First-principles data

According to DFT (r2SCAN), Rh2SnSb (P21/m) has an imaginary part of the dielectric constant due to interband transitions at 3 eV of 14 and an imaginary part of the dielectric constant due to interband transitions at 5 eV of 12.
According to r²SCAN+rVV10, a NbO2 (100)/hexagonal MoTe2 (0001) junction has a work of separation of 0.35 J/m², a d_min (film–substrate) of 3.24 Å and a dipole potential step across the interface of -0.50 eV.
At the DFT (r2SCAN) level, orthorhombic TiNbAuGa (Pmmm) shows a V_zz(Ti) of 3.99 ×10²¹ V/m², an EFG asymmetry parameter η at the Ti site of 0.54, a magnitude of the Ti quadrupole coupling constant of 23.8 MHz, a highest-frequency Ti NQR line of 4.95 MHz, a V_zz(Nb) of 4.74 ×10²¹ V/m² and an EFG asymmetry parameter η at the Nb site of 0.51.
According to MS2, a neutral Ge vacancy (next to 1 C) in monoclinic Ge4Si3C3 (Cm) (30-atom cell) (remark: doubtful: the moment doesn't fit the electron count, so bands are partly filled on this k-mesh) has a total spin magnetic moment of the cell of 0.672 Bohr magnetons and a largest single-site spin moment (m_max) of 0.183 Bohr magnetons.
At the DFT (r2SCAN) level, hexagonal BaYMg6 (P-6m2) shows an imaginary part of the dielectric constant due to interband transitions at 0.5 eV of 104, an imaginary part of the dielectric constant due to interband transitions at 0.75 eV of 63, an imaginary part of the dielectric constant due to interband transitions at 1 eV of 37, an imaginary part of the dielectric constant due to interband transitions at 1.25 eV of 26, an imaginary part of the dielectric constant due to interband transitions at 1.5 eV of 25 and an imaginary part of the dielectric constant due to interband transitions at 2 eV of 12.
At the r²SCAN+U level, SrFeO3 (C2221) shows a V_zz(Fe) of -2.26 ×10²¹ V/m² and an EFG asymmetry parameter η at the Fe site of 0.91.
According to AMSET without the carriers' screening of phonons (r²SCAN's bands fitted to HSE06's, with spin-orbit coupling), monoclinic ordered Cd0.5Zn0.5Sb (P21/c) (temperature: 600, bands: hse06, carriers: holes, doping: 19) has a p-type Seebeck coefficient S (10¹⁹ cm⁻³, 600 K, AMSET) of 274 uV/K, a peak thermoelectric power factor (PF) for holes calculated with AMSET at 600 K of 22.7 μW/(cm K²), a doping-optimised p-type AMSET power factor along the most favourable axis at 600 K of 34.7 μW/(cm K²), a ratio of the maximum p-type power factor along the best axis to the worst-axis power factor at the same carrier concentration (AMSET, 600 K) of 2.7 and a figure of merit zT at 600 K and optimal hole doping, using an assumed value of κ_l of 0.79.
According to DFT (r2SCAN), tetragonal CaPt2Al2 (P4/nmm) has a maximum ρλ over the transport axes of 23.7 ×10⁻¹⁶ Ω m².
At the DFT (PBEsol) level, orthorhombic ordered Sn0.5Ge0.5O2 (Pnc2) (remark: without LO-TO splitting) shows a highest Γ-point phonon frequency of 746 cm-1.
According to r²SCAN+U+rVV10, VOBr2 (Immm) has a C11 of 386 GPa, a C12 of 10.7 GPa, a C13 of 8.0 GPa, a C22 of 91.3 GPa, a C23 of 17.7 GPa and a C33 of 30.0 GPa.
At the DFT (r2SCAN) level, monoclinic Y3InAl3 (C2/m) shows a net magnetic moment μ of 0.16 Bohr magnetons per atom.
At the HSE06 + spin-orbit coupling level, negative charge carriers (e⁻) in monoclinic In2Se2S (C2/m) shows a Seebeck coefficient at 900 K and a carrier concentration of 1e+18 cm⁻³ of -475 uV/K, a Seebeck coefficient at 900 K and a carrier concentration of 1e+19 cm⁻³ of -290 uV/K, a Seebeck coefficient at 900 K and a carrier concentration of 1e+20 cm⁻³ of -171 uV/K and a Seebeck coefficient at 900 K and a carrier concentration of 1e+21 cm⁻³ of -93 uV/K.